Compound & Space group & System & Method & Remark & Result \\
\hline
antiperovskite PbNd3N & Pm-3m, no. 221 & - & r²SCAN+rVV10 & - & wavelength (dip in reflectance) 480 nm; reflectance (dip in reflectance) 40 % \\
tetragonal Hf$_2$FePtSb$_2$ & I-42d & biaxially strained by +2.4% in the (001) plane & r²SCAN+rVV10 & - & volume 20.3 Å³ per atom \\
Zr3Ni2Pt2As4 & Pm & - & DFT (r2SCAN) & - & states at Fermi level with spin-orbit coupling 0.26 per eV per atom \\
KCuTe & Cmcm & - & HSE03 & doubtful: it relaxed to a cell whose proportions differ from the given one's by over 8% & lowest optical phonon at the zone centre (negative if imaginary) 26.92 cm⁻¹ \\
triclinic TaN$_2$F$_4$ & P-1 & uniaxially strained by -1.5% along [001] & rVV10 & without LO-TO splitting & highest zone-center phonon 2316 cm⁻¹ \\
orthorhombic Hg$_4$TeSe$_3$ & Pmn2$_1$ & - & r²SCAN+rVV10 & - & field gradient Vzz (Te) 2.02 ×10²¹ V/m²; field gradient's asymmetry (Te) 0.36 \\
hexagonal Zr$_2$PdAl$_3$ & P6$_3$/mmc & - & DFT (r2SCAN) & - & formation energy -0.76 eV per atom \\
AuGaTeS & Cc & - & AMSET without the carriers' screening of phonons (r²SCAN's bands fitted to HSE06's, with spin-orbit coupling) & - & mobility of electrons at 600 K by AMSET 71 cm²/(V s); peak power factor with electrons at 600 K by AMSET 19.6 μW/(cm K²); Seebeck coefficient with 10¹⁹ electrons per cm³ at 600 K by AMSET -345 μV/K; peak figure of merit with electrons at 600 K for an assumed lattice 0.72; mobility of electrons at 600 K by AMSET along the second-best axis 67 cm²/(V s); rate at which polar phonons scatter electrons in the pure crystal at 600 K 57.3 per ps \\
monoclinic La$_2$MgVO$_6$ & P2$_1$/c & - & r²SCAN+U & - & elastic constant (C44) 84.1 GPa; elastic constant (C55) 88.8 GPa; elastic constant (C66) 81.6 GPa; elastic constant (C15) -8.3 GPa; elastic constant (C25) 3.1 GPa; elastic constant (C35) -0.2 GPa \\
monoclinic MgGa$_2$TeO$_6$ & C2/c & - & DFT (r2SCAN) & - & static dielectric constant 13.3 \\
rhombohedral Sr$_3$DyRhO$_6$ & R-3c & - & DFT (r2SCAN) & - & electronic permittivity 4.44; ionic permittivity 8.88; refractive index 2.11; birefringence 0.192; reflectance below the gap 0.127; electronic polarisability 19.9 Å³ per formula unit \\
orthorhombic LaZn$_2$Al & Cmcm & (001) surface plane, outermost layer Zn, subsurface Zn & DFT (r2SCAN) & - & work function 4.01 eV \\